Computed values

Task: estimate the r2SCAN+rVV10 result for rhombohedral Cl6 In2 Sc1 Tl1 [R-3].
Answer: m_h* (ab plane) 3.5 m₀ and hole effective mass along [001] 3.2 m₀

Task: estimate the r2SCAN+rVV10 result for CdZnTe2(001) [P-4m2] [zincblende (100)] on a BaTiO3(100) [Amm2] substrate.
Answer: ideal work of separation 0.650 J m-2, shortest interfacial contact distance 2.06 Å and interface dipole 0.804 eV

Q: What does r²SCAN give for orthorhombic Cu1 S1 Sc1 Se2 Sr1 [Cmcm]?
A: The square root of the per-axis mean-square displacement (MSD) of Sr at 298 K is 0.103 Å, the square root of the per-axis mean-square displacement (MSD) of Cu at 298 K is 0.110 Å, the square root of the per-axis mean-square displacement (MSD) of Sc at 298 K is 0.089 Å, the square root of the per-axis mean-square displacement (MSD) of Se at 298 K is 0.087 Å and the square root of the per-axis mean-square displacement (MSD) of S at 298 K is 0.085 Å.

Q: What does PBEsol+DMFT give for the Co_Zr defect in monoclinic S3 Zr1 [P21/m] (1 in 8)?
A: The max. long-lived d moment (PM state) is 1.305 μB and the largest instantaneous d-shell magnetic moment is 1.788 μB.

Task: estimate the r²SCAN result for orthorhombic Au1 In2 La3 Mg1 Pt2 [Amm2].
Answer: real part ε_1 of the complex permittivity for 633 nm light -2.9 and imaginary part of the dielectric function at 633 nm 17

Q: What does HSE give for orthorhombic Ge1 H1 Y1 [Cmcm]?
A: The calculated band gap is 0.00 eV.

Q: What does DD-RSH-CAM give for S on Cd's site in CdBeS2 [Pna21]?
A: The ε(-1/-2) − E_v is 2.51 eV and the E_c − ε(-1/-2) is 1.64 eV.

Q: What does Kwant, on bands from HSE06's form (at 32% exact exchange) with spin-orbit coupling give for tetragonal ordered Mg0.5Zn0.5S [P-4m2] (donors: 5, acceptors: 5, bias: 0.3, share: 32) (remark: or more)?
A: The zero-bias tunnelling resistance-area product R_0A is 5 log₁₀ of Ω cm².

Task: estimate the r²SCAN result for orthorhombic C4 Ta1 Zr3 [Cmmm].
Answer: r.m.s. amplitude of vibration of zirconium parallel to the a axis at 298 K 0.049 Å, root-mean-square displacement of zirconium atoms along b at 298 K 0.049 Å, rms displacement of Zr along c at 298 K 0.048 Å, r.m.s. amplitude of vibration of tantalum parallel to the a axis at 298 K 0.052 Å, root-mean-square displacement of tantalum atoms along b at 298 K 0.052 Å and rms displacement of Ta along c at 298 K 0.055 Å

Task: estimate the r²SCAN result for monoclinic ordered CuInSe1.5S0.5 [C2].
Answer: formation energy from the elements -0.58 eV atom⁻¹

Q: What does r2SCAN+U give for trigonal Mn1 O6 Sn1 Te1 [P-31c]?
A: The main component V_zz of the EFG tensor at Mn is 0.057 ×10²¹ V/m², the asymmetry parameter of the electric field gradient at Mn is 0.00, the magnitude of e²qQ/h at the Mn site is 0.455 MHz, the maximum manganese nuclear quadrupole resonance (NQR) frequency is 0.137 MHz, the main component V_zz of the EFG tensor at Sn is 7.54 ×10²¹ V/m² and the asymmetry parameter of the electric field gradient at Sn is 0.00.

Q: What does r2SCAN with HSE06 band edges give for the Li_Sr defect in monoclinic N10 Si7 Sr1 [Pc] (remark: further charges may be stable)?
A: The spectral width of the emission at room temperature (e⁻ capture, initial q = 0) is 0.69 eV.

Q: What does r²SCAN give for orthorhombic Co1 Mn3 V4 [Pmmm]?
A: The interband part of Im ε(ω) at a photon energy of 3 eV is 25 and the interband part of Im ε(ω) at a photon energy of 5 eV is 10.

Q: What does r²SCAN give for Mo4GaGeC2 [P-6m2] (remark: metallic, and in good metals electrons carry most of the heat)?
A: The κ_e (Wiedemann–Franz, 300 K) is 19 W/m·K, the B/G ratio is 2.19, the longitudinal wave speed c_L is 6.34 km/s, the transverse sound velocity is 3.38 km/s, the average acoustic velocity is 3.77 km/s, the Debye temperature T_D is 474 K and the minimum lattice thermal conductivity is 1.3 W/m·K.

Task: estimate the r2SCAN+rVV10 with HSE06 band edges result for Al vacancy in CdAlAsSe [R3m] (in the growth that favours it most) (remark: further charges may be stable).
Answer: defect formation energy E^f for a mid-gap Fermi level 3.19 eV

Q: What does r²SCAN give for rhombohedral Cs1 Eu1 S2(11-20) [R-3m] (4.1 Å film)?
A: The CBM depth below vacuum is 4.42 eV.

Task: estimate the DD-RSH-CAM with spin-orbit coupling result for monoclinic In1 O4 V1 [P21].
Answer: offset of the lowest direct gap above the band gap calculated with DD-RSH-CAM 0.07 eV

Q: What does r2SCAN+U give for orthorhombic Ga1 Ni1 O4 Sc1 [Imma] (at 300 K)?
A: The median free path of the heat carriers is 190 nm, the median speed of heat-carrying phonons is 3.9 km/s and the median phonon lifetime (heat-carrying modes) is 42 ps.

Task: estimate the HSE06 with spin–orbit coupling result for conduction electrons in orthorhombic MoO2Cl2·H2O [Pmn21].
Answer: maximum power factor per unit relaxation time (PF/τ) at room temperature 22 ×10¹⁰ W/(m K² s), maximum power factor per unit relaxation time (PF/τ) at 600 K 34 ×10¹⁰ W/(m K² s) and maximum power factor per unit relaxation time (PF/τ) at 900 K 42 ×10¹⁰ W/(m K² s)

Q: What does r²SCAN give for AgV4Se8 [C2/m]?
A: The net magnetic moment μ is 0.00 μB/atom.

Task: estimate the HSE06 with spin–orbit coupling result for conduction electrons in rhombohedral K4 P2 Zn1 [R-3m].
Answer: maximum power factor per unit relaxation time (PF/τ) at room temperature 2.2 ×10¹⁰ W/(m K² s), maximum power factor per unit relaxation time (PF/τ) at 600 K 6.1 ×10¹⁰ W/(m K² s) and maximum power factor per unit relaxation time (PF/τ) at 900 K 11 ×10¹⁰ W/(m K² s)

Task: estimate the r2SCAN+rVV10 with HSE06 band edges result for GdScO3(100) [Pnma] covered by Pt2Si(112) [I4/mmm] (remark: this method failed a lab check: a barrier's change between two metals on one substrate; 4f levels left out).
Answer: n-type SBH 2.48 eV and p-type SBH 3.81 eV

Q: What does r²SCAN give for orthorhombic Au5 Ga3 Sr2 [Ibam]?
A: The cell volume per atom is 21.7 Å^3/atom.

Task: estimate the r2SCAN+U result for trigonal O8 Pu1 Rb3 V2 [P-3m1].
Answer: main component V_zz of the EFG tensor at V -2.21 ×10²¹ V/m², asymmetry parameter of the electric field gradient at V 0.08, magnitude of e²qQ/h at the V site 2.78 MHz and maximum vanadium nuclear quadrupole resonance (NQR) frequency 0.595 MHz